Calculated properties

PBEsol run on Pb₂Sn₃HgSe₆ (Cm) finished: unit cell volume = 633.5 Å³, number of atoms in the cell = 24, volume per atom = 26.40 Å³